Task: estimate the r²SCAN+rVV10 result for monoclinic Ge₂TeS₂ (No. 9) (at T = 600 K).
Answer: κ_L ∥ a (within one 100 nm grain) 0.37 W/m-K, κ_L along b in a single 100 nm grain 0.46 W/m-K and c-axis κ_ph within one 100 nm crystallite 0.34 W/m-K

Task: estimate the PBEsol result for tetragonal Ti₄CoCu₈Al₃ (No. 123) (-1.6% biaxial strain parallel to (001)).
Answer: net magnetic moment μ 0.21 μB per atom

Task: estimate the HSE06 with spin–orbit coupling result for mobile electrons in monoclinic C₂H₄AgN₅O₅ (No. 9) (remark: The electrons are so heavy that they may hop rather than move in bands, which the calculation assumes).
Answer: maximum PF/τ at 300 K 6.0 ×10¹⁰ W/(m K² s), maximum PF/τ at 600 K 6.9 ×10¹⁰ W/(m K² s) and maximum PF/τ at 900 K 6.8 ×10¹⁰ W/(m K² s)

Q: What does r²SCAN+rVV10 give for tetragonal KSn₂Br₅ (No. 140) (remark: without LO-TO splitting)?
A: The highest-frequency Γ mode without LO–TO splitting is 178 cm-1.

Q: What does r2SCAN give for orthorhombic BaBiO₂Cl (No. 63) (at T = 600 K)?
A: The κ_lat (a axis) is 1.7 W/m-K, the b-axis lattice thermal conductivity is 0.62 W/m-K and the κ_L along c is 3.1 W/m-K.

Q: What does MACE-MPA-0 (machine-learned potential) give for monoclinic In₅GaN₃As₃ (No. 8)?
A: The formation energy is 0.00 eV per atom.

Q: What does r²SCAN+rVV10 with HSE06 band edges give for interstitial Ti in triclinic CuTiPSe₅ (No. 2) (in the growth limit that most favours this defect) (remark: further charges may be stable)?
A: The defect formation energy of the +4 charge state for E_F at the valence band edge is 2.65 eV and the defect formation energy of the +3 charge state for E_F at the valence band edge is 2.39 eV.

Task: estimate the r2SCAN result for tetragonal BaAu₂GaSi (No. 129).
Answer: ρ × λ (worst axis) 22.6 ×10⁻¹⁶ Ω m²